First-principles data

r²SCAN+rVV10 run on RuRhInSb4 (space group Pc) finished: magnetic moment = 0.00 μB/formula unit
r²SCAN run on monoclinic Np2LaBa3O9 (space group Cm) finished: total spin moment = 0.00 μB per formula unit
vdW-DF-cx run on monoclinic Bi2ClF5 (space group Cm) finished: total magnetic moment = 0.00 μB per formula unit
r²SCAN run on orthorhombic Co5Mn3 (space group Pmm2) (remark: another spin order may be lower) finished: magnetic moment = 16.68 μB/formula unit
r²SCAN+rVV10 run on CuBi (space group Pmma) finished: M_tot = 0.00 μB per formula unit
r²SCAN+rVV10 run on monoclinic La2OCl4 (space group P2_1/m) finished: magnetic moment per formula unit = 0.00 μB
r²SCANh run on rhombohedral BiYBa2O6 (space group R-3) finished: total magnetic moment = 0.00 μB/formula unit
r²SCAN run on cubic Zn7MgSe8 (space group F-43m) finished: magnetic moment per formula unit = 0.00 μB